Computed values

Formula  Space group  Theory  Permittivity at 633 nm (ε1)  Permittivity at 633 nm (ε2)
Ca2In5Ga  I4/mmm  r²SCAN  -27  16
Er2Mo2C3  C2/m  r²SCAN  4.3  14
Ca2AgSi2  C2/m  r²SCAN  7.2  12
Ca4YIn5  P4/mmm  r²SCAN  -6.1  20
Ti3Ge  Pmmn  r²SCAN  0.86  23
Hf2Cu3Ga  Fmmm  r²SCAN  -4.2  17
PdCuAs  I4mm  r²SCAN  -0.78  18
SrMg2ZnIn4  R-3m  r²SCAN  -20  25
ZnPd2PtO6  Cmmm  r²SCAN  9.7  17
Sc2Pt2Ag  P4/mbm  r²SCAN  -7.5  11
ScNbH4  P4/mmm  r²SCAN  0.63  13
Rh2HfSi  Cmcm  r²SCAN  6.8  22
Pt2AuZn6  C2/m  r²SCAN  -9.6  17
Sc3Mg2Ni3  P63/mcm  r²SCAN  -6.9  17
Mn5C2  C2/c  r²SCAN  2.8  22
CsCu2Se2  I4/mmm  r²SCAN  5.7  1.5
PtAu  R-3m  r²SCAN  -15  17
NiRh2Se2  Ibam  r²SCAN  -3.4  28
Rh2ZnGa  Fm-3m  r²SCAN  1.7  16
Fe4Rh5Cu  P4/mmm  r²SCAN  3.2  33
SrPt2Zn2  I4/mmm  r²SCAN  2.5  16
Zr2Nb2Au  I4/mmm  r²SCAN  -6.5  27
YSc5Au6  Immm  r²SCAN  -3.5  6.6
PdInSn3  C2/m  r²SCAN  -20  32
YSb3  Pmm2  r²SCAN+rVV10  9.8  26
CaGeSi  R-3m  r²SCAN  17  15
Hf2FeAg  P4/mmm  r²SCAN  0.93  15
ZnGaAl  C2/m  r²SCAN  -43  38
NpSi  Pnma  r²SCAN  6.6  16
Ba2Al7Sn  P-4m2  r²SCAN  0.79  31
Ba2MgPd3Sn4  P-4m2  r²SCAN  -7.1  10
Ba4MnTa3O12  Im-3m  r²SCAN+U  3.6  0.49